Simulation summary

tetragonal PtAu₂Zn₃ intermetallic (P4/mmm)
functional: DFT (r2SCAN)
energy above hull (E_hull): 22 meV atom⁻¹
cohesion energy: 3.17 eV per atom
electronic DOS g(E_F): 0.29 per eV per atom
bare Sommerfeld coefficient: 4.14 mJ/(mol K²)
density ρ: 14.34 g/cm3
formation energy with SOC: -0.338 eV per atom